DFT results

La$_2$U$_2$O$_7$ (Fd$\bar{3}$m)
functional: r2SCAN+U shifted to the HSE06 gap
direct absorption at 589 nm: 5.7 per μm
efficiency of an ideal solar cell 0.5 μm thick by direct absorption: 25.1 %

K$_2$BiNpO$_6$ (Fm$\bar{3}$m)
functional: r2SCAN shifted to the HSE06 gap
direct absorption at 589 nm: 0.0088 per μm
efficiency of an ideal solar cell 0.5 μm thick by direct absorption: 2.2 %

K$_2$NpSbO$_6$ (Fm$\bar{3}$m)
functional: r2SCAN shifted to the HSE06 gap
direct absorption at 589 nm: 0.00 per μm
efficiency of an ideal solar cell 0.5 μm thick by direct absorption: 7.0 %

Rb2FeSnBr6 (Immm)
functional: r2SCAN+U+rVV10 shifted to the HSE06 gap
direct absorption at 589 nm: 0.00 per μm
efficiency of an ideal solar cell 0.5 μm thick by direct absorption: 7.8 %

LaNiBi (F$\bar{4}$3m)
functional: r2SCAN shifted to the HSE06 gap
direct absorption at 589 nm: 60 per μm
efficiency of an ideal solar cell 0.5 μm thick by direct absorption: 8.1 %

pyrochlore Cd$_2$Ru$_2$O$_7$
functional: r2SCAN shifted to the HSE06 gap
direct absorption at 589 nm: 23 per μm
efficiency of an ideal solar cell 0.5 μm thick by direct absorption: 25.8 %

Y$_2$ZnSe$_4$ (Fd$\bar{3}$m)
functional: r2SCAN+rVV10 shifted to the HSE06 gap
direct absorption at 589 nm: 0.47 per μm
efficiency of an ideal solar cell 0.5 μm thick by direct absorption: 16.2 %

PbSe2 (Pa-3)
functional: r2SCAN+rVV10 shifted to the HSE06 gap
direct absorption at 589 nm: 18 per μm
efficiency of an ideal solar cell 0.5 μm thick by direct absorption: 22.2 %

Ca3Fe4P4 (I-43m)
functional: r2SCAN shifted to the HSE06 gap
direct absorption at 589 nm: 55 per μm
efficiency of an ideal solar cell 0.5 μm thick by direct absorption: 29.6 %

CuInCr4S8 (F-43m)
functional: r2SCAN shifted to the HSE06 gap
direct absorption at 589 nm: 2.7 per μm
efficiency of an ideal solar cell 0.5 μm thick by direct absorption: 24.9 %

Ra$_2$LuRuO$_6$ (Fm$\bar{3}$m)
functional: r2SCAN shifted to the HSE06 gap
direct absorption at 589 nm: 0.00 per μm
efficiency of an ideal solar cell 0.5 μm thick by direct absorption: 7.3 %

Zr$_3$Ni$_3$Sb$_4$ (I$\bar{4}$3d)
functional: r2SCAN shifted to the HSE06 gap
direct absorption at 589 nm: 65 per μm
efficiency of an ideal solar cell 0.5 μm thick by direct absorption: 16.4 %